Simulation summary

Cd₂HgSTe₂ (Imm2, #44) | GGA-PBEsol | conventional cell volume 370.0 Å³ | number of atoms in the cell 12
PdSi2 (Pnnm) | r²SCAN | conventional cell volume 95.11 Å³ | number of formula units Z 2